DFT (r2SCAN) run on MoO3·H2O (P21, monoclinic) finished: unit-cell volume (Z = 2) = 145.9 Å³
DFT (PBE) run on Hf2SrBaO6 (Fm-3m, cubic) finished: unit-cell volume = 586.7 Å³, number of atoms in the cell = 40, volume per atom = 14.67 Å³
r2SCAN+U run on Cr5Ba5O14 (C2/m, monoclinic) finished: unit-cell volume (Z = 2) = 681.1 Å³
DFT (PBEsol) run on V3GeO8 (Immm, orthorhombic) finished: unit-cell volume = 231.7 Å³, number of formula units Z = 2, volume per atom = 9.653 Å³
PET-OMAD-S+D3(BJ) (machine-learned potential) run on cesium sodium lanthanum chloride (Cs2NaLaCl6) (I4/mmm, tetragonal) finished: unit-cell volume (Z = 2) = 625.9 Å³
SevenNet-0 (machine-learned potential) run on CdPb2S2Se (P-3m1, trigonal) finished: unit-cell volume (6 atoms) = 154.1 Å³
PET-OMat-S (machine-learned potential) run on NbCo (Pnma) finished: unit-cell volume = 228.6 Å³, number of formula units Z = 8
r2SCAN+U run on Fe2PbKO3F3 (Pmc21, orthorhombic) finished: unit-cell volume (20 atoms) = 256.6 Å³
CHGNet 0.3.0 (machine-learned potential) run on gallium fluoride (GaF3) (R-3c, rhombohedral) finished: unit-cell volume (hexagonal axes, 24 atoms) = 301.6 Å³, volume per atom = 12.57 Å³
DFT (r2SCAN) run on V4C2InSn (P-6m2) finished: unit-cell volume (Z = 1) = 106.3 Å³
r2SCAN+rVV10 run on TaOI2 (C2/m, monoclinic) finished: unit-cell volume (Z = 4) = 429.4 Å³
r2SCAN+U run on CrSrF5 (C2/c, monoclinic) finished: unit-cell volume (Z = 4) = 439.0 Å³
r2SCAN+SOC run on HgPd7 (Fm-3m, cubic) finished: unit-cell volume (Z = 4) = 495.6 Å³
DFT (r2SCAN) run on Pd4RhLa2Sb3 (P-4m2, tetragonal) finished: unit-cell volume (10 atoms) = 216.9 Å³, volume per atom = 21.69 Å³
MACE-MPA-0 (machine-learned potential) run on strontium hexafluorotitanate (SrTiF6) (R-3m, rhombohedral) finished: unit-cell volume (hexagonal axes, 24 atoms) = 332.4 Å³, volume per atom = 13.85 Å³
DFT (PBEsol) run on ordered Hf0.5Ti1.5Si (Fmm2, orthorhombic) finished: unit-cell volume (24 atoms) = 383.3 Å³